Computed values

Formula & Symmetry & Theory & Phonon entropy S$_{ph}$(50 K) [J/(mol K)] & Phonon entropy S$_{ph}$(100 K) [J/(mol K)] & Phonon entropy S$_{ph}$(200 K) [J/(mol K)] & Phonon entropy S$_{ph}$(298 K) [J/(mol K)] & Phonon entropy S$_{ph}$(600 K) [J/(mol K)] & Phonon entropy S$_{ph}$(1000 K) [J/(mol K)] \\
\hline
VMoO$_{5}$ (vanadyl molybdate) & Cm, #8 & r2SCAN+U & 7.0 & 28.0 & 79.1 & 124.6 & 225.4 & 308.7 \\
In1 P1 S4 & I-4, #82 & r2SCAN & 23.4 & 61.8 & 125.4 & 173.4 & 269.4 & 343.8 \\